Calculated properties

According to r²SCAN, V2Te3 [P-31c] (remark: another spin order may be lower) has a total spin moment of 4.04 μB per formula unit.

At the r2SCAN+D4 level, Cl1 H2 I3 P2 [P1, triclinic] shows a total spin moment of 0.00 μB/formula unit.

According to r2SCAN+rVV10, Br6 Cr1 Cs2 Sn1 [P4/mmm, tetragonal] (remark: the magnetic order is undecided) has a magnetic moment per formula unit of 4.03 μB.

According to r²SCAN, S15 Tm11 [C2/m, monoclinic] (remark: 4f moments left out) has a total magnetic moment per formula unit of 0.00 μB.